DFT results

## Tl3CuNb2Se12 in P21/c
GGA-PBE results
remark: it relaxed far from the starting structure
volume of the conventional unit cell: 2106 Å³
number of formula units Z: 4

## Na3Ho3SnS8 in R-3m
r²SCAN results
volume of the conventional unit cell (hexagonal axes, Z = 3): 1058 Å³
volume per atom: 23.51 Å³

## ordered Ba0.5Ca0.5ReH9 in P-3m1, trigonal
GGA-PBE results
volume of the conventional unit cell (22 atoms): 204.5 Å³

## cesium orthoborate (Cs3BO3) in P63/m, hexagonal
LDA results
volume of the conventional unit cell (Z = 2): 374.8 Å³
volume per atom: 26.77 Å³